Computed values

WC predicts that Ba2CdB2O6 (R-3m) has a unit cell volume (hexagonal axes) of 442.1 Å³, a number of atoms in the cell of 33 and a volume per atom of 13.40 Å³.
SevenNet-0 (machine-learned potential) gives 18R-ZnS (R3m) a unit cell volume (hexagonal axes, Z = 18) of 729.1 Å³.
PBE+U gives triclinic Ca₅V₂BiO₁₀ (P1) a unit cell volume of 248.2 Å³ and a number of formula units Z of 1.
r2SCAN+U gives orthorhombic Gd₄Mo₄O₁₁ (Pbam) a unit cell volume of 1031 Å³ and a number of atoms in the cell of 76.
HSE predicts that orthorhombic NiZnAl (Pmmm) has a unit cell volume of 44.82 Å³ and a number of formula units Z of 1.
MACE-MPA-0 (machine-learned potential) gives rhombohedral In₃AlO₆ (R3) a unit cell volume (hexagonal axes) of 357.0 Å³ and a number of formula units Z of 3.
r²SCAN gives Ba2GaN (Cmcm) a unit cell volume (16 atoms) of 455.5 Å³ and a volume per atom of 28.47 Å³.
r²SCAN gives orthorhombic Sr₂BiInS₅ (Cmc2₁) a unit cell volume of 915.0 Å³, a number of formula units Z of 4 and a volume per atom of 25.42 Å³.
optB86b-vdW predicts that monoclinic Ta₂Te₃ (C2/m) has a unit cell volume (Z = 4) of 524.0 Å³ and a volume per atom of 26.20 Å³.
HSE predicts that rhombohedral La₈As₅S₃ (R3̄m) has a unit cell volume (hexagonal axes) of 1339 Å³, a number of atoms in the cell of 48 and a volume per atom of 27.89 Å³.
PET-MAD-S 1.6 (machine-learned potential) predicts that tetragonal CsRbF₄ (I4₁/amd) has a unit cell volume of 983.2 Å³, a number of formula units Z of 8 and a volume per atom of 20.48 Å³.
GGA-PBEsol gives orthorhombic MgZnO₂ (Pmc2₁) a unit cell volume (8 atoms) of 94.62 Å³.